{"formula": "crawfordite (CNa₃O₇PSr)", "xc": "r²SCAN", "electron Frohlich coupling": 4.41, "electron polaron binding [meV]": 197, "electron polaron mass [m_e]": 1.7, "hole Frohlich coupling": 15.3, "mean longitudinal polar phonon [meV]": 42}
{"formula": "Ag₂BeS₄Si", "sg": "I-4, tetragonal", "xc": "r²SCAN", "mean electron mass [m_e]": 0.26}
{"formula": "Mn₄O₁₀V", "sg": "P4₂/mnm, tetragonal", "case": "double counting: following, kelvin: 600", "xc": "PBEsol+DMFT at 600 K", "magnetic ions' share of the states at the poorer edge of the gap by DMFT, taken as 0 if there is no gap or a wide band sets it [%]": 59}
{"formula": "CaIrLa₂O₆", "sg": "R-3, rhombohedral", "case": "in the unit cell of CaLa₂CoO₆", "xc": "r²SCAN", "density of states within about 0.2 eV of the Fermi level [states/eV per atom]": 0.446, "spin polarisation near the Fermi level [%]": -99.52, "largest spin moment on one atom [μB]": 0.522}